Compound & Space group & Theory & Thermal pressure at 300 K (a) [MPa/K] & Thermal pressure at 300 K (b) [MPa/K] & Thermal pressure at 300 K (c) [MPa/K] \\
\hline
B13C2 & R-3m & DFT-r2SCAN & 1.1 & 1.1 & 2.2 \\
anti-CdI2-type dititanium monoxide & P-3m1, no. 164 & DFT-r2SCAN & 4.3 & 4.3 & 4.8 \\